{"formula": "GaAlSe3", "sg": "Cc", "xc": "r²SCAN+rVV10 and r²SCAN", "Raman shift of the strongest line [cm^-1]": 158, "percent area of the most intense Raman band": 34, "differential Raman cross section per unit volume of the strongest line [×10⁻⁹ per cm per sr]": 2000, "summed Raman efficiency ΣS_i (all peaks) [×10⁻⁹ per cm per sr]": 5900, "Tr(ε∞)/3": 6.29}
{"formula": "BeSnAsP", "sg": "I212121", "xc": "r2SCAN", "Raman shift of the strongest line [cm^-1]": 214, "percent area of the most intense Raman band": 32, "differential Raman cross section per unit volume of the strongest line [×10⁻⁹ per cm per sr]": 10000, "summed Raman efficiency ΣS_i (all peaks) [×10⁻⁹ per cm per sr]": 32000, "Tr(ε∞)/3": 10.64}
{"formula": "huntite-type NdGa3(BO3)4", "xc": "r2SCAN", "Raman shift of the strongest line [cm^-1]": 381, "Tr(ε∞)/3": 3.37}
{"formula": "AgCuSc2O4", "sg": "P-6m2", "xc": "r2SCAN", "Raman shift of the strongest line [cm^-1]": 707, "percent area of the most intense Raman band": 47, "differential Raman cross section per unit volume of the strongest line [×10⁻⁹ per cm per sr]": 360, "summed Raman efficiency ΣS_i (all peaks) [×10⁻⁹ per cm per sr]": 770, "Tr(ε∞)/3": 5.46}
{"formula": "Y2CBr2", "sg": "R-3m", "xc": "r²SCAN+rVV10 and r²SCAN", "Raman shift of the strongest line [cm^-1]": 277, "percent area of the most intense Raman band": 61, "differential Raman cross section per unit volume of the strongest line [×10⁻⁹ per cm per sr]": 4700, "summed Raman efficiency ΣS_i (all peaks) [×10⁻⁹ per cm per sr]": 7800, "Tr(ε∞)/3": 6.72}
{"formula": "Zn3O(SO4)2", "sg": "P21/m", "xc": "r2SCAN", "Raman shift of the strongest line [cm^-1]": 1027, "percent area of the most intense Raman band": 39, "differential Raman cross section per unit volume of the strongest line [×10⁻⁹ per cm per sr]": 94, "summed Raman efficiency ΣS_i (all peaks) [×10⁻⁹ per cm per sr]": 240, "Tr(ε∞)/3": 2.81}
{"formula": "W3MoSe4S4", "sg": "P-6m2", "xc": "r²SCAN+rVV10 and r²SCAN", "Raman shift of the strongest line [cm^-1]": 346, "percent area of the most intense Raman band": 32, "differential Raman cross section per unit volume of the strongest line [×10⁻⁹ per cm per sr]": 1600, "summed Raman efficiency ΣS_i (all peaks) [×10⁻⁹ per cm per sr]": 5000, "Tr(ε∞)/3": 11.57}
{"formula": "TaRuAs", "sg": "F-43m", "xc": "r2SCAN", "Raman shift of the strongest line [cm^-1]": 179, "percent area of the most intense Raman band": 59, "differential Raman cross section per unit volume of the strongest line [×10⁻⁹ per cm per sr]": 4700, "summed Raman efficiency ΣS_i (all peaks) [×10⁻⁹ per cm per sr]": 8000, "Tr(ε∞)/3": 17.97}
{"formula": "MgHgSi2P4", "sg": "I-4", "xc": "r2SCAN", "Raman shift of the strongest line [cm^-1]": 71, "percent area of the most intense Raman band": 19, "differential Raman cross section per unit volume of the strongest line [×10⁻⁹ per cm per sr]": 590, "summed Raman efficiency ΣS_i (all peaks) [×10⁻⁹ per cm per sr]": 3000, "Tr(ε∞)/3": 9.74}
{"formula": "Na2MgSiO4", "sg": "Pc", "xc": "r2SCAN", "Raman shift of the strongest line [cm^-1]": 850, "percent area of the most intense Raman band": 37, "differential Raman cross section per unit volume of the strongest line [×10⁻⁹ per cm per sr]": 15, "summed Raman efficiency ΣS_i (all peaks) [×10⁻⁹ per cm per sr]": 41, "Tr(ε∞)/3": 2.41}
{"formula": "α-SnWO4", "xc": "r2SCAN", "Raman shift of the strongest line [cm^-1]": 766, "percent area of the most intense Raman band": 52, "differential Raman cross section per unit volume of the strongest line [×10⁻⁹ per cm per sr]": 9900, "summed Raman efficiency ΣS_i (all peaks) [×10⁻⁹ per cm per sr]": 19000, "Tr(ε∞)/3": 6.39}
{"formula": "ilmenite-type LiNbO3", "sg": "R-3", "lab value": "LiNbO3 (R3c): electronic permittivity 4.5 (single crystal, at 1060 nm, square of refractive index at 1.06 um)", "xc": "r2SCAN", "Raman shift of the strongest line [cm^-1]": 730, "percent area of the most intense Raman band": 47, "differential Raman cross section per unit volume of the strongest line [×10⁻⁹ per cm per sr]": 580, "summed Raman efficiency ΣS_i (all peaks) [×10⁻⁹ per cm per sr]": 1200, "Tr(ε∞)/3": 4.15}